MACE-MPA-0 (machine-learned potential) gives TiNbO4 (I-4m2, no. 119) a volume of the unit cell (Z = 2) of 150.0 Å³.

MACE-MPA-0 (machine-learned potential) predicts that PdAgS4 (P2/c, no. 13) (remark: doubtful: it relaxed to a cell whose proportions differ from the given one's by over 8%) has a volume of the unit cell of 252.1 Å³ and a number of atoms in the cell of 12.

r2SCAN+rVV10 predicts that PbHgS2 (Pmc2_1, no. 26) has a volume of the unit cell of 231.2 Å³ and a number of atoms in the cell of 8.

r2SCAN+SOC gives NbMoSi (Fmmm, no. 69) a volume of the unit cell (Z = 8) of 367.2 Å³.

LDA gives SiSn (Imm2, no. 44) a volume of the unit cell of 308.8 Å³, a number of formula units Z of 6 and a volume per atom of 25.73 Å³.

MACE-MPA-0 (machine-learned potential) gives Ca4Ir4Si3Ge (R3, no. 146) a volume of the unit cell (hexagonal axes) of 776.6 Å³ and a number of formula units Z of 3.

r2SCAN+rVV10 predicts that BiSbTe3 (P2_1/m, no. 11) has a volume of the unit cell of 340.5 Å³, a number of formula units Z of 2 and a volume per atom of 34.05 Å³.

HSE06 predicts that SrGaAlSe4 (P4/nbm, no. 125) has a volume of the unit cell (Z = 2) of 379.6 Å³.

r2SCAN gives TiGe2O6 (Pmn2_1, no. 31) a volume of the unit cell (18 atoms) of 174.1 Å³ and a volume per atom of 9.670 Å³.

MACE-MPA-0 (machine-learned potential) predicts that TiPd6Ge3Si3 (P3m1, no. 156) (remark: not the ground state) has a volume of the unit cell of 207.0 Å³, a number of atoms in the cell of 13 and a volume per atom of 15.93 Å³.

MACE-MPA-0 (machine-learned potential) gives strontium digallide (P6/mmm, no. 191) a volume of the unit cell (Z = 1) of 78.27 Å³.

r2SCAN predicts that ZrMoN2 (P63/mmc) has a volume of the unit cell of 87.20 Å³, a number of formula units Z of 2 and a volume per atom of 10.90 Å³.

PBEsol gives SrBiO2I (Cmcm, no. 63) a volume of the unit cell (Z = 4) of 449.7 Å³.

r2SCAN gives Ba5AuZn4 (P4/mmm, no. 123) a volume of the unit cell (10 atoms) of 335.5 Å³.

HSE06+D3 gives Cu2TeSe3 (Cc, no. 9) a volume of the unit cell of 521.0 Å³ and a number of formula units Z of 4.

BLYP predicts that SnPb3SSe3 (I4mm, no. 107) has a volume of the unit cell (Z = 2) of 504.0 Å³.